DFT results

| formula | space group | theory | remark | result |
|---|---|---|---|---|
| U₂Mo | I4/mmm | MACE-MPA-0 (machine-learned potential) | - | cell volume V 114.8 Å³; number of atoms in the cell 6 |
| orthorhombic BaSi2 | Pnma | r2SCAN+rVV10 | - | conventional cell volume 694.6 Å³; number of formula units Z 8 |
| SnMoS₄ | Cm | PBE+D3(BJ) | - | unit cell volume (12 atoms) 234.1 Å³ |
| (C₂H₆)(CH₄)(HCl)₂(PClF₂) | P1 | r2SCAN+rVV10 | - | unit cell volume 273.4 Å³; number of formula units Z 1 |
| SrHOBr | P63mc | SevenNet-l3i5 (machine-learned potential) | - | unit cell volume 166.6 Å³; number of atoms in the cell 8 |
| AuCuAlInTe4 | C2 | r²SCAN | - | unit-cell volume 483.1 Å³; number of atoms in the cell 16 |
| CCl₂F₂ | Fdd2 | r2SCAN+rVV10 | - | unit cell volume (40 atoms) 751.2 Å³ |
| FePt₃Co₈ | P2/m | PBEsol | - | volume of the conventional unit cell (Z = 1) 141.4 Å³ |
| MgTe | Fm-3m | r2SCAN+D3(BJ) | - | cell volume V (8 atoms) 205.5 Å³ |
| IrGe | P6₃/mmc | HISS | - | unit-cell volume 63.27 Å³; number of atoms in the cell 4 |
| Nb₆Co₇ mu phase | - | r²SCAN | - | unit cell volume (hexagonal axes) 540.5 Å³; number of formula units Z 3 |
| Ni₄AgSb | C2/m | HSE06 | - | cell volume 156.2 Å³; number of formula units Z 2 |
| LaIrI | P-3m1 | PBE | - | cell volume V (Z = 2) 209.9 Å³; volume per atom 34.99 Å³ |
| Y2Zn15Al2 | R-3m | r²SCAN | - | volume of the unit cell (hexagonal axes) 889.8 Å³; number of atoms in the cell 57 |
| CdZnSeTe | R3m | LDA | - | volume of the unit cell (hexagonal axes) 324.2 Å³; number of formula units Z 3; volume per atom 27.02 Å³ |
| Gd₂Mn₂Si₂C | C2/m | r²SCAN | - | unit cell volume 235.5 Å³; number of atoms in the cell 14; volume per atom 16.82 Å³ |
| Ru₃P₄ | C2/m | r2SCAN+rVV10 | - | conventional cell volume (154 atoms) 2147 Å³; volume per atom 13.94 Å³ |
| KNaPrNbO₅ | P4/nmm | r²SCAN | - | volume of the conventional unit cell 274.7 Å³; number of atoms in the cell 18 |
| NdIr2B2 | Fddd | r²SCAN | - | volume of the conventional unit cell 600.8 Å³; number of atoms in the cell 40 |
| K2Si2O5 | I213 | r²SCAN | - | volume of the conventional unit cell 584.3 Å³; number of formula units Z 4; volume per atom 16.23 Å³ |
| Lu2O2Se | P-3m1 | PET-MAD-S 1.6 (machine-learned potential) | - | unit cell volume (Z = 1) 80.84 Å³ |
| Li5TaO5 | C2/m | SevenNet-0 (machine-learned potential) | - | volume of the conventional unit cell 221.2 Å³; number of formula units Z 2; volume per atom 10.05 Å³ |
| CsRbCa₂P₂ | P4mm | r²SCAN | - | volume of the conventional unit cell 204.4 Å³; number of atoms in the cell 6 |
| TiNb₃W₂O₇ | Pmmm | r²SCAN | - | unit-cell volume (13 atoms) 149.6 Å³ |
| Al₃In₂As₃Sb₂ | Cm | PBEsol+D3(BJ) | - | unit-cell volume (20 atoms) 540.1 Å³ |
| GeSi₃ | P2/m | optPBE-vdW | - | cell volume V (8 atoms) 170.5 Å³ |
| Zn₃P₂S₈ | P4̄n2 | BLYP | - | unit-cell volume (26 atoms) 618.8 Å³ |
| HfTiV₄H₈ | I4̄ | PBE | - | unit cell volume 220.9 Å³; number of atoms in the cell 28 |
| YAP (YAlO₃) | - | HSE06 | - | unit-cell volume (Z = 4) 202.6 Å³ |
| VNbO₄ | I4̄m2 | PBEsol | - | unit cell volume (12 atoms) 143.4 Å³ |
| VAg₃ | I4/mmm | MACE-MPA-0 (machine-learned potential) | not the ground state | unit cell volume 139.9 Å³; number of formula units Z 2; volume per atom 17.48 Å³ |
| In2Ga2AsSb3 | Cm | PET-MAD-S 1.6+D3(BJ) (machine-learned potential) | - | cell volume V 475.4 Å³; number of formula units Z 2; volume per atom 29.71 Å³ |